Computed values

According to r2SCAN meta-GGA, La2Rh4SbAs3 [P-4m2] has a volume scaling exponent of the magnetic moment of 3.23 and a modulus of hydrostatic compression of 134 GPa.